* tetragonal Ga$_{2}$Ag$_{2}$Sr (I4/mmm, No. 139): r2SCAN energy above hull 23 meV/atom, cohesive energy 2.98 eV/atom, states at Fermi level 0.43 per eV per atom, unenhanced Sommerfeld coefficient 5.10 mJ/(mol K²), density 6.72 g/cm³
* SrSc4Mg5 (P4/mmm): r2SCAN energy above hull 42 meV/atom, cohesive energy 2.66 eV/atom, states at Fermi level 0.88 per eV per atom, unenhanced Sommerfeld coefficient 20.7 mJ/(mol K²), density 2.53 g/cm³
* monoclinic CuCo$_{2}$Y$_{4}$ (Cm, No. 8): r2SCAN energy above hull 101 meV/atom, cohesive energy 4.30 eV/atom, states at Fermi level 0.61 per eV per atom, unenhanced Sommerfeld coefficient 10.01 mJ/(mol K²), density 5.43 g/cm³
* tetragonal Ga$_{2}$PdCa$_{5}$ (I4/mcm, No. 140): r2SCAN energy above hull 61 meV/atom, cohesive energy 2.96 eV/atom, states at Fermi level 0.65 per eV per atom, unenhanced Sommerfeld coefficient 12.24 mJ/(mol K²), density 3.31 g/cm³
* monoclinic InMgBa (C2/m, No. 12): r2SCAN energy above hull 43 meV/atom, cohesive energy 2.45 eV/atom, states at Fermi level 0.81 per eV per atom, unenhanced Sommerfeld coefficient 5.70 mJ/(mol K²), density 4.52 g/cm³
* Heusler AlMnPd$_{2}$: r2SCAN energy above hull 17 meV/atom, cohesive energy 4.47 eV/atom, states at Fermi level 0.41 per eV per atom, unenhanced Sommerfeld coefficient 3.88 mJ/(mol K²), density 8.41 g/cm³
* La12ZrIn3 (P4/mmm): r2SCAN energy above hull 52 meV/atom, cohesive energy 4.00 eV/atom, states at Fermi level 1.21 per eV per atom, unenhanced Sommerfeld coefficient 45.4 mJ/(mol K²), density 6.65 g/cm³
* orthorhombic CuIrB (Fdd2, No. 43): r2SCAN energy above hull 0.0 meV/atom, cohesive energy 5.95 eV/atom, states at Fermi level 0.16 per eV per atom, unenhanced Sommerfeld coefficient 1.14 mJ/(mol K²), density 12.62 g/cm³, formation energy with spin-orbit coupling -0.199 eV/atom